First-principles data

CaS$_2$C$_2$O$_6$Br$_6$ (No. 148) | HSE06+BSE | binding energy of the lowest direct exciton: 1.438 eV | energy of the lowest bright exciton: 3.553 eV | refractive index at 589 nm with excitons: 2.004
SiGeO4 (P1) | HSE06+BSE | binding energy of the lowest direct exciton: 1.175 eV | energy of the lowest bright exciton: 5.418 eV | refractive index at 589 nm with excitons: 1.707
RbScO$_2$ (No. 129) | HSE06+BSE | binding energy of the lowest direct exciton: 1.103 eV | energy of the lowest bright exciton: 4.032 eV | refractive index at 589 nm with excitons: 1.885
trilithium niobate (Li$_3$NbO$_4$) (No. 13) | HSE06+BSE | binding energy of the lowest direct exciton: 1.382 eV | energy of the lowest bright exciton: 4.496 eV | refractive index at 589 nm with excitons: 2.027
elemental nitrogen (N) (No. 71), at p = 6 GPa | HSE06+BSE | binding energy of the lowest direct exciton: 4.483 eV | energy of the lowest bright exciton: 7.250 eV | refractive index at 589 nm with excitons: 1.601 [observed: N2 (solid) at ambient pressure: refractive index = 1.22 (4 K)]
HfTiGe$_2$O$_8$ (No. 82), +0.8% (001) biaxial strain | HSE06+BSE | binding energy of the lowest direct exciton: 0.791 eV | energy of the lowest bright exciton: 3.436 eV | reflectance at 589 nm: 15.45 % | refractive index at 589 nm: 2.295
β-lutetium disilicate | HSE06+BSE (remark: doubtful) | binding energy of the lowest direct exciton: 1.002 eV | energy of the lowest bright exciton: 5.520 eV | refractive index at 589 nm with excitons: 1.844 [observed: Lu2Si2O7 (C2/m): refractive index = 1.74 (Ce-doped)]
Zr2SiGeO8 (I-4m2), +2% biaxial strain in the (110) plane | G0W0+BSE | binding energy of the lowest direct exciton: 0.731 eV | energy of the lowest bright exciton: 6.561 eV | refractive index at 589 nm with excitons: 2.043